{"compound": "Ba2MgH6", "space_group": "P-3m1", "system": "at 300 K", "method": "r2SCAN", "cubic forces at classical thermal displacements percent of harmonic": 18, "four phonon percent of heat carrying phonons scattering": 5, "tunnelling percent of conductivity": 4}
{"compound": "potassium barium niobium oxide KBa3NbO6", "space_group": "R-3c, rhombohedral", "system": "at 600 K", "method": "r2SCAN", "cubic forces at classical thermal displacements percent of harmonic": 24, "four phonon percent of heat carrying phonons scattering": 14, "tunnelling percent of conductivity": 29}
{"compound": "ZnPtTeO6", "space_group": "P-31c, trigonal", "system": "at 600 K", "method": "r2SCAN", "cubic forces at classical thermal displacements percent of harmonic": 17, "four phonon percent of heat carrying phonons scattering": 15, "tunnelling percent of conductivity": 9}
{"compound": "α′-Ga2S3", "space_group": "Cc, monoclinic", "system": "at 600 K", "method": "r2SCAN", "cubic forces at classical thermal displacements percent of harmonic": 24, "four phonon percent of heat carrying phonons scattering": 18, "tunnelling percent of conductivity": 5}
{"compound": "Sr2MnSi2O7 melilite", "system": "at 300 K", "method": "r2SCAN+U", "cubic forces at classical thermal displacements percent of harmonic": 15, "four phonon percent of heat carrying phonons scattering": 15, "tunnelling percent of conductivity": 27}
{"compound": "Mg2SeS", "space_group": "R-3m", "system": "at 600 K", "method": "r2SCAN", "cubic forces at classical thermal displacements percent of harmonic": 27, "four phonon percent of heat carrying phonons scattering": 19, "tunnelling percent of conductivity": 12}
{"compound": "Nb2RuPtSn2 intermetallic", "space_group": "I-42d, tetragonal", "system": "at 300 K", "method": "r2SCAN", "cubic forces at classical thermal displacements percent of harmonic": 13, "four phonon percent of heat carrying phonons scattering": 3, "tunnelling percent of conductivity": 2}
{"compound": "AgSc5S8", "space_group": "F-43m", "system": "at 300 K", "method": "r2SCAN", "cubic forces at classical thermal displacements percent of harmonic": 20, "four phonon percent of heat carrying phonons scattering": 9, "tunnelling percent of conductivity": 7}
{"compound": "strontium yttrium bismuth oxide Sr2YBiO6", "space_group": "P2_1/c, monoclinic", "system": "at 600 K", "method": "r2SCAN", "cubic forces at classical thermal displacements percent of harmonic": 22, "four phonon percent of heat carrying phonons scattering": 19, "tunnelling percent of conductivity": 28}
{"compound": "BaTeSe", "space_group": "Cc, monoclinic", "system": "at 300 K", "method": "r2SCAN+rVV10", "cubic forces at classical thermal displacements percent of harmonic": 26, "four phonon percent of heat carrying phonons scattering": 11, "tunnelling percent of conductivity": 15}
{"compound": "AgInSnTe4", "space_group": "I-4", "system": "at 600 K", "method": "r2SCAN+rVV10", "cubic forces at classical thermal displacements percent of harmonic": 30, "four phonon percent of heat carrying phonons scattering": 26, "tunnelling percent of conductivity": 8}
{"compound": "cubic perovskite CsCaH3", "system": "at 300 K", "method": "r2SCAN", "cubic forces at classical thermal displacements percent of harmonic": 20, "four phonon percent of heat carrying phonons scattering": 11, "tunnelling percent of conductivity": 3}